Simulation summary

## cesium lead bromide (Cmcm, No. 63)
DFT-r2SCAN results
volume of the unit cell: 777.2 Å³
number of formula units Z: 4

## Nb2CSe2 (R-3m, No. 166)
r2SCAN+rVV10 results
unit cell volume (hexagonal axes, Z = 3): 262.5 Å³

## AlGa2N3 (Cm, No. 8)
DFT-PBE results
unit cell volume: 273.2 Å³
number of atoms in the cell: 24

## GaMn (Cmcm, No. 63)
DFT-PBEsol results
unit cell volume (Z = 4): 104.9 Å³

## VZr2HfO8 (Amm2, No. 38)
MACE-MPA-0 (machine-learned potential) results
cell volume V: 271.2 Å³
number of atoms in the cell: 24
volume per atom: 11.30 Å³

## In3Lu5 (P6_3/mcm, No. 193)
DFT-HSE06 results
unit cell volume (16 atoms): 440.0 Å³

## ordered Hf0.5Zr0.5Se3 (Pm, No. 6)
r2SCAN+rVV10 results
cell volume V: 190.7 Å³
number of atoms in the cell: 8

## KTe2O6 (R-3m, No. 166)
DFT-r2SCAN results
volume of the unit cell (hexagonal axes, 54 atoms): 828.9 Å³
volume per atom: 15.35 Å³

## barium hexafluorozirconate (P6_3/mmc, No. 194)
DFT-PBE results
unit cell volume: 396.8 Å³
number of formula units Z: 2

## NiBa3O4 (R-3c, No. 167)
DFT-r2SCAN results
unit cell volume (hexagonal axes): 884.4 Å³
number of formula units Z: 6

## ZrLa2S5 (Pnma, No. 62)
rVV10 results
conventional cell volume (32 atoms): 722.6 Å³
volume per atom: 22.58 Å³

## tin monosulfide (P2_1/m, No. 11)
r2SCAN+rVV10 results
volume of the unit cell (4 atoms): 96.88 Å³
volume per atom: 24.22 Å³

## Sc2BN3 (P63mc)
BLYP results
unit cell volume: 149.1 Å³
number of atoms in the cell: 12
volume per atom: 12.43 Å³

## ordered Ge1.5Si1.5N4 (Cc, No. 9)
DFT-PBE results
unit cell volume (56 atoms): 655.5 Å³

## Mg2Hg (Pnma)
MACE-MPA-0 (machine-learned potential) results
conventional cell volume (Z = 4): 259.1 Å³
volume per atom: 21.59 Å³

## WNbS3Te (P3m1, No. 156)
HSE06+D3(BJ) results
conventional cell volume (6 atoms): 112.7 Å³

## Sn5S6Te4 (P3m1)
rev-vdW-DF2 results
cell volume V: 393.3 Å³
number of atoms in the cell: 15

## BiCdLi (F-43m, No. 216)
DFT-PBEsol results
cell volume: 314.6 Å³
number of formula units Z: 4
volume per atom: 26.22 Å³

## Fe6Sr4O13 (Iba2, No. 45)
r2SCAN+U results
unit cell volume: 1166 Å³
number of atoms in the cell: 92

## gamma-tellurium dioxide (P2_12_12_1, No. 19)
DFT-HSE06 results
volume of the unit cell (12 atoms): 197.5 Å³

## CrGeO4 (I41/a)
DFT-HSE06 results
unit-cell volume: 445.4 Å³
number of atoms in the cell: 48
volume per atom: 9.280 Å³

## LiZn (Fd-3m)
DFT-r2SCAN results
unit cell volume (Z = 8): 227.2 Å³
volume per atom: 14.20 Å³

## KAl3(SO4)2(OH)6 (R-3m)
r2SCAN+D3 results
unit cell volume (hexagonal axes, 78 atoms): 716.0 Å³
volume per atom: 9.180 Å³

## TiNbSr2O6 (P4/mmm, No. 123)
DFT-PBE results
volume of the unit cell (10 atoms): 128.6 Å³